DFT results

Task: estimate the r2SCAN+rVV10 result for orthorhombic Li₃Cd₂In₃ [Immm, #71].
Answer: bulk modulus B_0 43 GPa

Q: What does r2SCAN give for tetragonal LaMnTiGe₂ [I4̄m2, #119] (remark: doubtful)?
A: The longitudinal sound speed in the polycrystalline material is 4.898 km s⁻¹, the polycrystalline shear wave velocity is 2.820 km s⁻¹ and the Debye temperature (elastic) is 342.6 K.